Crystal  Symmetry  Method  Calculated bandgap energy [eV]
Zn2Sb  C2/m  r2SCAN  0.00
Sr2ZnI6  P-1, no. 2  r2SCAN+rVV10  3.48